First-principles data

Formula  Symmetry  Functional  Result
WMoTe4  No. 35  r2SCAN+rVV10  mean net atomic charge of W from Bader analysis 0.73 e; mean net atomic charge of Mo from Bader analysis 0.68 e; mean net atomic charge of Te from Bader analysis -0.35 e
Cs2TeBr4I2  I4/mmm  r²SCAN  lowest zone-center optical phonon frequency (negative if imaginary) 16.08 1/cm; one-third of the trace of the high-frequency dielectric tensor 4.082; isotropically averaged refractive index n(λ → ∞) 2.020; birefringence (n_e − n_o) 0.176
Rb2Cd2PoO6  No. 12  r2SCAN shifted to the HSE06 gap  refractive index approximately perpendicular to (001) at a wavelength of 589 nm 1.90; index of refraction at 589 nm along a principal axis tilted 5° from a 1.98; refractive index for 589 nm light polarised parallel to the b-axis 1.99
YZrSbO6  P312  HSE06+BSE  electron–hole binding energy of the lowest direct excitonic state 0.684 eV; E_X (lowest bright state) 4.442 eV; refractive index at 589 nm including excitonic effects 1.998